InCl in Cmcm by r2SCAN+rVV10 -> unit cell volume (8 atoms) 225.0 Å³
MgHg2Te3 in Imm2 by DFT-r2SCAN -> unit cell volume (12 atoms) 419.0 Å³, volume per atom 34.91 Å³
alpha-trisilicon tetranitride in P31c by DFT-PBEsol -> unit cell volume (Z = 4) 297.3 Å³
CaAgGaSe2S in P1 by PET-OMat-S (machine-learned potential) -> unit cell volume 302.1 Å³, number of formula units Z 2
Ta6NiPt3 in Amm2 by DFT-PBEsol -> unit cell volume (Z = 2) 324.8 Å³
Bi2O2Se in I4/mmm by DFT-PBEsol -> unit cell volume 182.4 Å³, number of formula units Z 2
Hf2ZrTa3Cu2 in I4mm by DFT-r2SCAN -> unit cell volume 290.0 Å³, number of formula units Z 2, volume per atom 18.13 Å³
Si5C3Ge2 in P3m1 by SCAN -> unit cell volume 135.4 Å³, number of formula units Z 1
AuAg7InBi in Pm by MACE-MPA-0 (machine-learned potential) -> unit cell volume 207.3 Å³, number of atoms in the cell 10
lutetium stannate in P41212 by DFT-HSE06 -> unit cell volume (Z = 4) 623.0 Å³
In3GaTeSe3 in Pm by PET-OMat-S+D3(BJ) (machine-learned potential) -> unit cell volume 236.4 Å³, number of formula units Z 1
NbMoS4 in Cm by PBE+D3(BJ) -> unit cell volume (Z = 2) 211.2 Å³
Hg3ZnSe2Te2 in Amm2 by WC -> unit cell volume 480.4 Å³, number of formula units Z 2
CoHf6N4 in Cmcm by r2SCAN+rVV10 -> unit cell volume (Z = 4) 582.1 Å³, volume per atom 13.23 Å³
MoCo3B2 in P6/mmm by DFT-PBEsol -> unit cell volume (6 atoms) 56.29 Å³
L12 ZrAl3 in Pm-3m by DFT-r2SCAN -> unit cell volume (4 atoms) 68.17 Å³